Computed values

Task: estimate the r²SCAN result for LaNi$_{2}$SbN (Cmcm).
Answer: average volume per atom 16.3 Å³ per atom

Task: estimate the r²SCAN result for CmMnPO (P4/nmm).
Answer: in-plane (ab) hole effective mass 0.54 m₀ and m*$_{h}$,∥c 20 m₀

Task: estimate the r²SCAN result for Ba4Pd2Ag5 (P2/m).
Answer: intraband plasma frequency 3.10 eV, RMS Fermi velocity 5.38 ×10⁵ m/s, resistivity–mean free path product (ρλ) 29.0 ×10⁻¹⁶ Ω m², ω$_{p}$,min 2.65 eV, maximum plasma frequency 3.71 eV and figure of merit ρλ along the optimal transport axis 20.3 ×10⁻¹⁶ Ω m²

Task: estimate the r2SCAN+rVV10 with HSE06 band edges result for a dysprosium substitutional on mercury (Dy_Hg) in Cu2HgSe2SnTe2 (C2) (in the growth that favours it most).
Answer: defect formation energy with E$_{F}$ halfway between the VBM and CBM 1.60 eV